compound	space group	functional	remark	net moment [μB per formula unit]
triclinic B2Mg2O5	-	r2SCAN+rVV10	-	0.00
I3N3Na4	P-3m1	PBE	-	0.00
Co2KNa2O4	Fdd2	PBE+U	another spin order may be lower	1.00
AsMn2O6	P42/mnm	r2SCAN+U	-	7.00
Hg2MoSe2	P3m1	HSEsol	-	0.00
Al2CdNbZr3	Pmmm	r2SCAN	-	0.00
La8MgGa7O24	P-1	HSE06	-	1.00
Ga3Li3S4Te2	I-42d	r2SCAN	-	0.00
BeV2	I4/mcm	r2SCAN	-	0.00
BaLi4Sn4Te7	P-3m1	r2SCAN	-	0.00
Ga2P4Zn	C2221	r2SCAN	-	0.00
Ti2Mo3	R-3m	r2SCAN	-	0.00
CuInS5Zn3	P1	r2SCAN	-	0.00
C6Cr23	Fm-3m	revPBE	-	0.00
Ir3P3Pt5	R3m	r2SCAN	-	0.00
Ba4Bi2O	I4mm	HSE06	-	0.00